Computed values

Compound, Space group, Method, Remark, Result
CrPSe4, No. 2, r2SCAN+rVV10, -, unit cell volume (Z = 2) 301.0 Å³
Pd2AuAl, P4/mmm, PET-OMat-S (machine-learned potential), -, cell volume V (Z = 1) 62.04 Å³
S, P3221, PBEsol+D3(BJ), -, volume of the conventional unit cell (9 atoms) 186.0 Å³; volume per atom 20.67 Å³
PtCu2, No. 164, r2SCAN+D3(BJ)-ATM+SOC, -, unit cell volume 77.55 Å³; number of formula units Z 2
CsCuS6, P-1, MS2, -, conventional cell volume 853.8 Å³; number of atoms in the cell 32
SnSSe, No. 8, vdW-DF-C09, -, unit cell volume (Z = 6) 436.8 Å³; volume per atom 24.27 Å³
Sr2SnHfO6, No. 225, MACE-MPA-0 (machine-learned potential), -, cell volume 557.9 Å³; number of formula units Z 4; volume per atom 13.95 Å³
YScTi2V2Ir4, No. 21, r2SCAN+SOC, -, unit cell volume 362.4 Å³; number of atoms in the cell 20
Sc16MnAl47, No. 139, PBEsol, -, volume of the conventional unit cell 2156 Å³; number of formula units Z 2
AlB7N8, Imm2, GFN1-xTB (tight binding), doubtful: it relaxed to a cell whose proportions differ from the given one's by over 8%, cell volume 345.5 Å³; number of atoms in the cell 32; volume per atom 10.80 Å³
NaLiTe, No. 129, PBEsol, -, cell volume (6 atoms) 147.3 Å³
Zr2Rh2SbAs, P-4m2, PBEsol, -, unit-cell volume 116.2 Å³; number of formula units Z 1
MgYZr2C, P4/mmm, SCAN, -, conventional cell volume 104.4 Å³; number of formula units Z 1; volume per atom 20.88 Å³
MnPtAs, No. 216, PBE, -, unit cell volume (Z = 4) 219.0 Å³
Zr2TaMo3, P2/m, PBEsol, -, volume of the conventional unit cell (Z = 1) 104.2 Å³
Pt4SSe4Te3, Cm, r2SCAN+D3(BJ), -, unit cell volume 531.7 Å³; number of formula units Z 2; volume per atom 22.15 Å³
titanium(IV) oxide (TiO2), No. 59, MACE-MPA-0+D3(BJ) (machine-learned potential), -, unit cell volume (6 atoms) 69.96 Å³
Ti4C2AsSe, No. 187, r2SCAN, -, volume of the unit cell (8 atoms) 107.1 Å³
Bi2Sn2Se5, No. 164, r2SCAN, -, unit cell volume (Z = 1) 261.0 Å³
Sn2SiGeO8, No. 1, SevenNet-0 (machine-learned potential), -, unit cell volume (12 atoms) 242.7 Å³
Si6C3Sn2Ge, No. 42, PBEsol, -, cell volume V 850.2 Å³; number of formula units Z 4
SnGeSSe, No. 26, PBEsol, -, unit cell volume 181.6 Å³; number of formula units Z 2; volume per atom 22.70 Å³
In3PAsSb, No. 156, SevenNet-0 (machine-learned potential), -, unit cell volume 184.1 Å³; number of atoms in the cell 6
Sc2Rh3In2, R-3m, r2SCAN, -, cell volume (hexagonal axes) 383.2 Å³; number of formula units Z 3
Pt9Cd2In, No. 164, MS-PBEl, -, volume of the conventional unit cell 189.7 Å³; number of formula units Z 1
Ti2Mn3Al, No. 123, r2SCAN, -, unit-cell volume 87.54 Å³; number of formula units Z 1
HfTiZr2S8, No. 5, r2SCAN+D3(BJ), -, volume of the unit cell 520.2 Å³; number of formula units Z 2
scheelite-type strontium tungsten oxide, -, r2SCAN, -, unit cell volume (Z = 4) 352.1 Å³; volume per atom 14.67 Å³
W2CoNiAl4, P4mm, PET-OMat-S (machine-learned potential), -, unit-cell volume 109.3 Å³; number of formula units Z 1; volume per atom 13.66 Å³
YGe3, No. 166, r2SCAN, -, "cell volume V (hexagonal axes, Z = 6) 534.0 Å³; volume per atom 22.25 Å³"
Cd2C, Fm-3m, PET-MAD-S 1.6 (machine-learned potential), -, unit cell volume (12 atoms) 198.1 Å³
Ti2FeCo, No. 123, PBEsol, -, unit-cell volume 50.02 Å³; number of atoms in the cell 4